DFT results

PbLaSbO6 (P312); mTASK (remark: doubtful); harmonic average of the effective mass of holes over crystal directions 2.214 m₀
In4Au7Pd (P-1); r²SCAN; worst-axis ρ0λ 16.9 ×10⁻¹⁶ Ω m²
TiZn (P4/mmm); PBEsol+DMFT; largest long-lived d-shell local moment in the paramagnetic state 0.487 μ_B; largest instantaneous d-shell magnetic moment 1.772 μ_B; quasiparticle mass renormalization 1.527
GaMoTi2 (P4/mmm); r²SCAN; Bader volume averaged over Ti sites 10.9 Å3; Bader volume averaged over Mo sites 21.1 Å3; Bader volume averaged over Ga sites 20.0 Å3